According to r2SCAN, Li4Cu3Ti2O9 [C2/m] has an E_f of -2.10 eV per atom.
At the PBEsol level, ScAlN2 [R-3m] shows a minimum optical phonon frequency ω_min at the Γ point (imaginary modes negative) of 217.3 cm-1, a mean κ_lat (T = 300 K) of 25.13 W/m-K, a phonon thermal conductivity perpendicular to the c-axis at room temperature of 25.20 W/m-K, a c-axis lattice thermal conductivity at room temperature of 25.00 W/m-K and an average lattice thermal conductivity of the isotopically pure crystal at room temperature of 25.14 W/m-K.